Simulation summary

- BAl$_4$PSb$_4$ in R3m, #160: DFT (PBEsol) volume 25.0 Å³/atom
- Ga$_3$Ni$_4$Ce$_2$ in Cmce, #64: DFT (r2SCAN) density 8.47 g/cm³, energy above competing phases 50 meV/atom, cohesive energy 4.40 eV/atom, states at Fermi level 0.88 per eV per atom
- CrK$_3$F$_6$ in Fm-3m, #225: r²SCAN+U mean electron effective mass 5.10 m_e
- α-magnesium antimonide: DFT (PBEsol) lattice constant a 4.548 Å, lattice constant c 7.187 Å; vs measured: a = 4.573, c = 7.229 Å (D5_2)
- C$_{17}$H$_{15}$N$_3$S$_2$ in P-1, #2: r²SCAN+rVV10 electrons per atom (filled shells, S 3p) 4.1, band centre from the valence band top (filled shells, S 3p) -2.29 eV
- CsSmZnTe3 in Cmcm, at 300 K: r²SCAN+rVV10 cubic forces at classical thermal displacements percent of harmonic 22, four phonon percent of heat carrying phonons scattering 12, tunnelling percent of conductivity 8
- Ga$_5$ZnCo$_6$ in Cmmm, #65: DFT (r2SCAN) elastic constant (C44) 126 GPa, elastic constant (C55) 127 GPa, elastic constant (C66) 77.8 GPa
- La8Co3Rh2 in C2/m: DFT (r2SCAN) net magnetic moment 0.00 μB/atom
- Y$_4$CS in P2/m, #10: DFT (r2SCAN) bulk modulus 61 GPa
- LaAu2Al3 in C2/m: DFT (r2SCAN) resistivity times mean free path along worst axis 39.1 ×10⁻¹⁶ Ω m²
- CaTe in F-43m, at 1.5 GPa: RPA@r²SCAN enthalpy relative to the NiAs type structure 375.2 meV/atom
- Mg2Pb in Pnma: DFT (r2SCAN) mean Bader charge (Mg) 1.45 e, mean Bader charge (Pb) -2.89 e
- PtIn6Ga2O8 in Fm-3m, (331) surface, ending in In2O (out of In3GaO) over half a plane of O, 2 O, InGa (out of In3GaO) and Pt: DFT (r2SCAN) filled surface states above valence top 0.41 eV, tensile surface stress averaged over directions 0.5 N/m
- Al$_5$PAs$_3$Sb in Imm2, #44, Imm2 order with 40% unlike pairs: hybrid DFT (HSE06) calculated band gap 1.66 eV
- PtRh$_4$Ca$_2$Sb$_3$ in P-4m2, #115: DFT (r2SCAN) colour CIELAB (L*) 77, colour CIELAB (a*) 1, colour CIELAB (b*) 3, colour CIELAB (C*) 3
- V$_2$AlC (0001) [P6$_3$/mmc]/Ta$_3$N$_5$ (110) [Cmcm] stack: r²SCAN+rVV10 shortest distance across 1.89 Å, interface dipole 0.59 eV
- KRbSe in F-43m: DD-RSH-CAM calculated smallest direct gap 4.160 eV
- C$_2$H$_6$CdCl$_2$N$_{10}$ in P2$_1$/c, #14: r²SCAN+rVV10 electron density of states mass 7.4 m_e, effective density of conduction states at 300 K 5.1e+20 per cm³, distance to the next conduction band 0.00 eV, hole mass 16 m_e, hole density of states mass 17 m_e, effective density of valence states at 300 K 1.8e+21 per cm³
- Fm-3m Co(111) on P4/nmm BaZrN2(001): r²SCAN+rVV10 (remark: this method failed a lab check: work of separation) work of separation 0.93 J/m²
- TaPdNi2 in P4/mmm: DFT (r2SCAN) volume 13.2 Å³/atom
- In2GaAsSb2 in Imm2: DFT (r2SCAN) lowest optical phonon at the zone centre (negative if imaginary) 42.95 cm⁻¹, mean lattice thermal conductivity at 300 K 10.40 W/(m K), mean lattice thermal conductivity at 300 K with a single isotope of each element 10.45 W/(m K)
- NiTaZr$_2$ in P4/mmm, #123: DFT (r2SCAN) plasma frequency 3.80 eV, rms Fermi velocity 3.63 ×10⁵ m/s, resistivity times mean free path 13.8 ×10⁻¹⁶ Ω m², lowest plasma frequency 3.40 eV, highest plasma frequency 3.98 eV, resistivity times mean free path along best axis 12.6 ×10⁻¹⁶ Ω m²
- NiAs-type platinum monobismuthide: r²SCAN, intrinsic part, bands filled at 300 K spin Hall conductivity in r2SCAN 424 ħ/e S/cm, spin Hall conductivity in r2SCAN with the spin along its own flow 300 ħ/e S/cm
- AlGaPd$_2$Sr$_2$ in Ibam, #72: DFT (r2SCAN) unscreened plasma energy of free electrons 4.75 eV, least unscreened plasma energy over polarisations 2.28 eV, lowest plasmon 11.34 eV, plasmonic quality −ε1/ε2 at 633 nm 0.43, sunlight absorbed by an opaque piece 33 %, daylight through a 10 nm film 34 %
- Ce$_2$NI$_3$ in C2/m, #12: r²SCAN+rVV10 shifted to the HSE06 gap calculated onset above band gap 0.03 eV, onset of direct absorption at 10 per μm 1.62 eV, direct absorption at 589 nm 12 per μm, efficiency of an ideal solar cell 0.5 μm thick by direct absorption 29.4 %
- film of In$_3$Zn on a-HfO$_2$: r²SCAN with HSE06 band edges (remark: a learned potential made the glass; doubtful) hole barrier 3.96 eV
- Hf6In2Al in P-62m: DFT (r2SCAN) colour CIELAB (L*) 77, colour CIELAB (a*) -3, colour CIELAB (b*) 15, colour CIELAB (C*) 15
- Ru$_3$Hf$_3$GeSi$_2$ in P-62m, #189: DFT (PBEsol) (remark: without LO-TO splitting) highest zone-center phonon frequency 381 cm-1
- PdPt3Cu6 in P21/m: DFT (r2SCAN) formation energy -0.14 eV/atom
- CuTi(PO4)2 in P21/m, (011) surface, ending in half a plane of O over Cu, half a plane of O and P, from the bulk band edges: DFT (r2SCAN) surface electron affinity 6.85 eV
- Hf$_3$S$_4$Te$_2$ in P3m1, #156, Zr-for-Hf substitution (site 2 of 3), 1 in 12: DFT (LDA) density of states within about 0.4 eV of the Fermi level 0.239 states/eV per atom
- Cu5Au2Ga2 in P-1: DFT (r2SCAN) permittivity at 633 nm (ε1) -14, permittivity at 633 nm (ε2) 19